compound & space group & system & theory & hole mass (harmonic mean over directions) [m_e] & energy relative to the unstrained cell [meV/atom] & mean in-plane stress, positive in tension [GPa] \\
\hline
ordered In$_{0.2}$Al$_{0.8}$As$_{0.8}$Sb$_{0.2}$ & #160 & +1% biaxial strain in (0001), no Poisson relaxation & GGA-PBEsol & 0.201 & 2.341 & 1.482 \\